Crystal  Space group  Method  Unit-cell volume [Å³]  Number of atoms in the cell  Volume per atom [Å³]
PbU$_{2}$O$_{4}$Br$_{4}$  C2/m  r2SCAN+rVV10  1104  44  25.08